{"compound": "tetragonal palladium gold germanide (Pd8Au2Ge)", "space_group": "P4/mmm, no. 123", "method": "Meep, on r2SCAN", "extinction ratio of the wire grid at 193 nm [dB]": 11.5, "optical transmission through the wire-grid polarizer (WGP) at 193 nm [%]": 24}
{"compound": "tetragonal S4SiZn2", "space_group": "I-4, no. 82", "method": "Meep, on r2SCAN with the gap of HSE06", "extinction ratio of the wire grid at 193 nm [dB]": 33.4, "optical transmission through the wire-grid polarizer (WGP) at 193 nm [%]": 21}